Formula & Symmetry & System & measured & Method & Result \\
\hline
MgTe & Pm-3n & - & MgTe (phase not stated): cohesive energy = 2.86 eV per atom (heats of formation); MgTe (wurtzite, P63mc): density = 3.85 g/cm³ & r2SCAN+rVV10 & calculated density 3.04 g/cm^3; energy above the convex hull of competing phases 138 meV per atom; cohesive energy 3.05 eV atom⁻¹ \\
Al5As3Se3 & Pmm2, No. 25 & - & - & r²SCAN & electron effective mass along a 0.28 m₀; b-axis electron effective mass 0.47 m₀; electron effective mass along c 0.49 m₀ \\
GaIrTiMg & F-43m, No. 216 & (110) face, 10.9 Å slab & - & HSE06 & E_vac − EF 4.16 eV \\
Ti13Pt2N12 & R-3m, No. 166 & - & - & r²SCAN & V/N 10.2 Å³ per atom \\